Simulation summary

With r2SCAN's harmonic phonons, we obtain for layered lithium niobite a zero-point shift of the gap at a fixed lattice, with r2SCAN's phonons of -254 meV and a shift of the gap at 300 K at a fixed lattice, with r2SCAN's phonons of -325 meV.